Simulation summary

Within HISS, the (10-10) surface of NiAs-type BaO (P63/mmc) (16.2 Å film) (remark: doubtful: it includes the strain energy of another functional's geometry) is found to have a surface energy γ of 0.69 J m⁻².

Within r2SCAN meta-GGA, a (0 0 1)-oriented surface of Mn3Zn11 (#65) is found to have a surface energy γ of 1.39 J m⁻².

Within r2SCAN meta-GGA, a (1 0 2)-oriented surface of V2O(PO4) (#141) is found to have a surface energy γ of 1.24 J m⁻².

Within r2SCAN meta-GGA, a (1 1 1)-oriented surface of Pd6HfO8 (#225) (remark: may be polar) is found to have a surface energy γ of 1.21 J m⁻².

The (110) surface of TmNi4Cd (F-43m) (ending in half a plane of Ni over TmNi2Cd) was studied in r2SCAN meta-GGA, where its surface energy γ equals 1.98 J m⁻².

Within DFT (PBEsol), a (0 0 1)-oriented surface of AgCu (#129) (14.0 Å film) is found to have a surface energy γ of 1.13 J m⁻².

Within r2SCAN+rVV10, a (0 0 1)-oriented surface of ordered Cd0.75Zn0.25Te (#121) is found to have a surface energy γ of 0.48 J m⁻².

Within r2SCAN+rVV10, a (0 1 3)-oriented surface of Sc2SbS (#62) is found to have a surface energy γ of 1.12 J m⁻².

Within r2SCAN meta-GGA, a (1 0 0)-oriented surface of Hf3P (#86) is found to have a surface energy γ of 2.14 J m⁻².

Within r2SCAN meta-GGA, a (1 1 0)-oriented surface of CaPt2O4 (#131) (terminated by half a layer of CaO2 over Pt and 2 O) is found to have a surface energy γ of 0.84 J m⁻².

Within r2SCAN meta-GGA, a (1 1 1)-oriented surface of Au7Sb (#225) is found to have a surface energy γ of 0.67 J m⁻².

Within vdW-DF, a (1 0 0)-oriented surface of VRh (#65) (11.5 Å film) (remark: doubtful: it includes the strain energy of another functional's geometry) is found to have a surface energy γ of 2.67 J m⁻².

Within r2SCAN+rVV10, a (0 0 1)-oriented surface of Ba3ScBi3 (#14) (terminated by Ba over Bi) is found to have a surface energy γ of 0.51 J m⁻².

A (1 1 0)-oriented surface of In3Ti2S8 (#44) was studied in r2SCAN meta-GGA, where its surface energy γ equals 0.25 J m⁻².

Within r2SCAN meta-GGA, a (0 0 1)-oriented surface of CaPdSn2 (#63) (terminated by Sn over CaPd) is found to have a surface energy γ of 0.79 J m⁻².

A (1 1 0)-oriented surface of HfPdZn2 (#216) (8.9 Å film) was studied in MS-PBEl (remark: doubtful: it includes the strain energy of another functional's geometry), where its surface energy γ equals 1.52 J m⁻².